Crystal	Symmetry	Functional	Result
rhombohedral TlAsS₂	R3̄m	r2SCAN+rVV10	conventional cell volume (hexagonal axes, Z = 3) 270.4 Å³
wurtzite cadmium sulfide	P6₃mc	Stillinger-Weber (force field)	volume of the conventional unit cell 99.33 Å³; number of atoms in the cell 4
cubic Li₂PtCl₆	Fm3̄m	PET-OMat-S (machine-learned potential)	conventional cell volume 881.7 Å³; number of atoms in the cell 36
Nb3TaSi8	C222	PET-OMat-S (machine-learned potential)	volume of the conventional unit cell 355.2 Å³; number of formula units Z 2
tetragonal HfNbV₂N₄	P4/mmm	DFT-r2SCAN	unit cell volume 82.82 Å³; number of formula units Z 1
trigonal Ba₃TaTi₂O₉	P3̄m1	DFT-PBEsol	unit cell volume (15 atoms) 193.3 Å³
LuV2	P6/mmm	DFT-r2SCAN	unit cell volume (Z = 1) 52.96 Å³
brucite (magnesium hydroxide)	-	SCAN	conventional cell volume (5 atoms) 39.30 Å³
hexagonal Gd₅Si₃	P6₃/mcm	B3LYP	unit cell volume (Z = 2) 422.9 Å³
orthorhombic Rb₃CoBr₅	Pnma	r2SCAN+U+rVV10	unit-cell volume 1233 Å³; number of formula units Z 4; volume per atom 34.25 Å³
orthorhombic BaCdO₂	Pnma	r2SCAN+rVV10	unit cell volume (16 atoms) 266.7 Å³; volume per atom 16.67 Å³
trigonal Co₅IrNi₃	P31m	DFT-r2SCAN	volume of the unit cell (9 atoms) 100.5 Å³